Computed values

Formula  Symmetry  Theory  Result
tetragonal RuTi5  P4/mmm  PBEsol  volume of the unit cell (Z = 1) 94.84 Å³
hexagonal Be12Ir3La2Nb  P6/mmm  r2SCAN  conventional cell volume (18 atoms) 219.2 Å³; volume per atom 12.18 Å³
ScCrTe3  P6322  HSE06  unit cell volume 279.7 Å³; number of atoms in the cell 10
monoclinic CsLiMgS2  C2/m  HSE06  volume of the unit cell (Z = 4) 503.4 Å³
tetragonal Cu2FePt  P4mm  EAM (force field)  unit cell volume 48.82 Å³; number of atoms in the cell 4; volume per atom 12.20 Å³
Mg5ZnO6  P-3m1  SevenNet-0 (machine-learned potential)  unit-cell volume 116.8 Å³; number of atoms in the cell 12
CuAg3Cd2Ge2S2Te6  P1  PBEsol  conventional cell volume (Z = 1) 445.1 Å³
tetragonal BC2LaY  I4mm  r2SCAN  unit cell volume 159.4 Å³; number of formula units Z 2
tetragonal GaIn5S8  I-4  HSE06  unit cell volume 656.3 Å³; number of formula units Z 2; volume per atom 23.44 Å³
orthorhombic Al4As3Bi  Amm2  r2SCAN  cell volume (16 atoms) 399.8 Å³
trigonal LaLuO3 (lanthanum lutetium oxide)  P3m1  PBE  cell volume 73.57 Å³; number of formula units Z 1; volume per atom 14.71 Å³
orthorhombic Co4Cr3Fe  Pmm2  PBEsol  unit cell volume 81.93 Å³; number of atoms in the cell 8
hexagonal HfP2Zr  P-6m2  r2SCAN  volume of the unit cell 146.6 Å³; number of formula units Z 2; volume per atom 18.33 Å³
LaTeCl  P4/nmm  PBEsol  cell volume 164.4 Å³; number of formula units Z 2
tetragonal Al2Au3Sc  P4/mmm  PET-MAD-S 1.6 (machine-learned potential)  unit cell volume 103.7 Å³; number of formula units Z 1
trigonal Cr3PtSeTe3  P3m1  SevenNet-0 (machine-learned potential)  volume of the conventional unit cell (Z = 1) 175.1 Å³; volume per atom 21.88 Å³
tetragonal BaCu4Pt2  I4/mmm  MACE-MPA-0 (machine-learned potential)  unit-cell volume 237.1 Å³; number of formula units Z 2
tetragonal Au3Ga4Gd2Ir  P4mm  r2SCAN  unit cell volume (10 atoms) 194.2 Å³
cubic GeMn3  Pm-3m  PBEsol  volume of the unit cell 46.78 Å³; number of atoms in the cell 4
rhombohedral C4Cl3CoO4Sn  R3  rVV10  unit-cell volume (hexagonal axes, Z = 3) 769.0 Å³; volume per atom 19.72 Å³
GdFeO3  R3c  r2SCAN+U  unit cell volume (hexagonal axes) 351.6 Å³; number of atoms in the cell 30
cubic Hf3N4 (hafnium(IV) nitride)  I-43d  PET-OMat-S (machine-learned potential)  unit cell volume (Z = 4) 434.6 Å³; volume per atom 15.52 Å³
tetragonal AsLaMoO  P4/nmm  r2SCAN  cell volume (Z = 2) 150.2 Å³
tetragonal Ba2Mn3O2P2  I4/mmm  r2SCAN  unit cell volume (18 atoms) 336.8 Å³
monoclinic Hg3S2Te  Cc  HSEsol  unit-cell volume 665.3 Å³; number of atoms in the cell 24
orthorhombic MoTe4W  Pmm2  rVV10  unit-cell volume 173.3 Å³; number of formula units Z 1
hexagonal Ge3OTi5  P6_3/mcm  N12  volume of the conventional unit cell 246.3 Å³; number of formula units Z 2
YScSeS  Cm  PBEsol  unit cell volume 484.1 Å³; number of atoms in the cell 24
rhombohedral AuGaSTe  R3m  rev-vdW-DF2  unit cell volume (hexagonal axes) 299.8 Å³; number of atoms in the cell 12
monoclinic Cs2Hg3I8  Cm  optB86b-vdW  volume of the conventional unit cell 1155 Å³; number of atoms in the cell 26
orthorhombic Ag12AuIn3  Pmmm  PET-OMAD-S (machine-learned potential)  volume of the conventional unit cell 279.1 Å³; number of atoms in the cell 16
Cd2HgS3  P3m1  PBE  conventional cell volume (Z = 2) 316.8 Å³